First-principles data

Crystal  Space group  System  Theory  r2SCAN superconducting Tc for n-type doping of 0.1 electrons/atom [K]  r2SCAN superconducting transition temperature from anisotropic theory with 0.1 added electrons per atom [K]  e-ph coupling parameter for 0.1 excess electrons per atom using the r²SCAN functional  ω_log (r2SCAN, electron doping of 0.1 e/atom) [meV]
rhombohedral AgBiTe2  R-3m  carriers: electrons, per-atom: 0.1  r²SCAN  0.2  0.2  0.36  8.6